{"formula": "Y7In intermetallic", "sg": "Fm-3m", "xc": "r2SCAN meta-GGA", "energy above hull [meV/atom]": 112, "cohesive energy [eV/atom]": 3.98, "states at Fermi level [per eV per atom]": 0.62, "unenhanced Sommerfeld coefficient [mJ/(mol K²)]": 11.60, "density [g/cm³]": 4.86}
{"formula": "ZrCo5 intermetallic", "sg": "Cmmm", "xc": "PBEsol+DMFT", "electronic heat capacity coefficient γ [mJ/(mol K²)]": 60.06}
{"formula": "Ti3S2Se4", "sg": "P3m1", "case": "-0.5% biaxial strain in the (0001) plane", "xc": "PBEsol+DMFT", "electronic heat capacity coefficient γ [mJ/(mol K²)]": 4.887}
{"formula": "Zn2In3Ga7", "sg": "P2/m", "xc": "r2SCAN meta-GGA", "energy above hull [meV/atom]": 104, "cohesive energy [eV/atom]": 2.40, "states at Fermi level [per eV per atom]": 0.37, "unenhanced Sommerfeld coefficient [mJ/(mol K²)]": 10.3, "density [g/cm³]": 6.57}